Zn<sub>2</sub>MgSr in P6<sub>3</sub>/mmc | r²SCAN | shortest Mg–Zn bond length: 2.70 Å | shortest Sr–Zn bond length: 3.27 Å
ζ-Ti<sub>4</sub>N<sub>3</sub> | r²SCAN | shortest Ti–N bond length: 2.08 Å
Tl<sub>2</sub>TeBr<sub>2</sub>Cl<sub>4</sub> in I4/m | r2SCAN+rVV10 | shortest Te–Cl bond length: 2.54 Å | shortest Te–Br bond length: 2.72 Å | shortest Tl–Cl bond length: 3.33 Å
IrHf<sub>3</sub>Si<sub>3</sub> in C2/m | r²SCAN | shortest Ir–Si bond length: 2.35 Å | nearest-neighbour Si–Si distance: 2.35 Å | shortest Hf–Si bond length: 2.69 Å
Ga<sub>5</sub>Ag<sub>6</sub>Mg in C2/m | r²SCAN | shortest Ag–Ga bond length: 2.79 Å | shortest Mg–Ag bond length: 2.82 Å
NaMn2InBr6 in C2/c | r2SCAN+U+rVV10 | shortest Mn–Br bond length: 2.47 Å | shortest Na–Br bond length: 2.88 Å | shortest In–Br bond length: 3.12 Å
La<sub>5</sub>S<sub>8</sub> in I-4 | r2SCAN+rVV10 | shortest La–S bond length: 2.88 Å
Fe<sub>2</sub>HgBr<sub>6</sub>Cl<sub>2</sub> in P-3 | r2SCAN+U+rVV10 | shortest Fe–Cl bond length: 2.14 Å | shortest Fe–Br bond length: 2.38 Å | shortest Hg–Br bond length: 2.81 Å
C<sub>10</sub>H<sub>10</sub>CoI in Cmcm | r2SCAN+rVV10 | shortest C–H bond length: 1.08 Å | shortest Co–C bond length: 2.01 Å | shortest H–I bond length: 3.00 Å
Rb3Mg2CdF9 in P-3m1 | r²SCAN | shortest Mg–F bond length: 2.00 Å | shortest Cd–F bond length: 2.22 Å | shortest Rb–F bond length: 2.92 Å
matsubaraite (Ti<sub>5</sub>Sr<sub>4</sub>Si<sub>4</sub>O<sub>22</sub>) in C2/m | r²SCAN | shortest Si–O bond length: 1.57 Å | shortest Ti–O bond length: 1.84 Å | shortest Sr–O bond length: 2.47 Å
GaPt<sub>2</sub>SrGe in P4/nmm | r²SCAN | shortest Pt–Ge bond length: 2.53 Å | shortest Pt–Ga bond length: 2.54 Å | shortest Sr–Pt bond length: 3.34 Å
SnZn<sub>2</sub>Ba<sub>2</sub> in Cmmm | r²SCAN | nearest-neighbour Zn–Zn distance: 2.77 Å | shortest Zn–Sn bond length: 3.10 Å | shortest Ba–Zn bond length: 3.41 Å
MnMoYSi<sub>2</sub> in I-4m2 | r²SCAN | nearest-neighbour Si–Si distance: 2.42 Å | shortest Mn–Si bond length: 2.50 Å | shortest Mo–Si bond length: 2.50 Å | shortest Y–Si bond length: 3.05 Å
SrRu2Al9 in P6/mmm | r²SCAN | shortest Ru–Al bond length: 2.36 Å | shortest Sr–Al bond length: 3.58 Å
C<sub>16</sub>H<sub>17</sub>NO<sub>2</sub>S in P2<sub>1</sub> | r2SCAN+rVV10 | shortest C–H bond length: 1.08 Å | nearest-neighbour C–C distance: 1.39 Å | shortest O–S bond length: 1.44 Å | shortest C–N bond length: 1.48 Å
C<sub>8</sub>H<sub>10</sub>F<sub>2</sub>N<sub>6</sub>O<sub>3</sub> in P-1 | r2SCAN+rVV10 | shortest H–O bond length: 0.98 Å | shortest H–N bond length: 1.02 Å | shortest C–H bond length: 1.08 Å | shortest C–O bond length: 1.24 Å | shortest C–N bond length: 1.32 Å | shortest C–F bond length: 1.34 Å
ZnMgCaSr in F-43m | r²SCAN | shortest Ca–Mg bond length: 3.40 Å | shortest Sr–Mg bond length: 3.40 Å | shortest Sr–Zn bond length: 3.40 Å
Au<sub>6</sub>Cu<sub>2</sub>Pd<sub>3</sub> in P-1 | r²SCAN | shortest Pd–Cu bond length: 2.71 Å | shortest Cu–Au bond length: 2.74 Å | shortest Pd–Au bond length: 2.76 Å | nearest-neighbour Au–Au distance: 2.77 Å
CuZnGaSe3 in Cm | r²SCAN | shortest Ga–Se bond length: 2.38 Å | shortest Cu–Se bond length: 2.39 Å | shortest Zn–Se bond length: 2.43 Å
ScAgGeS<sub>3</sub> in Cmcm | r²SCAN | shortest Ag–S bond length: 2.41 Å | shortest Ge–S bond length: 2.44 Å | shortest Sc–S bond length: 2.56 Å
In<sub>7</sub>Pt<sub>3</sub> in Im-3m | r²SCAN | shortest Pt–In bond length: 2.79 Å
Fe<sub>2</sub>NaKBr<sub>6</sub> in C2/c | r2SCAN+U+rVV10 | shortest Fe–Br bond length: 2.41 Å | shortest Na–Br bond length: 2.89 Å | shortest K–Br bond length: 3.31 Å
Sr<sub>2</sub>LiKI<sub>6</sub> in R3 | r2SCAN+rVV10 | shortest Li–I bond length: 3.06 Å | shortest Sr–I bond length: 3.23 Å | shortest K–I bond length: 3.35 Å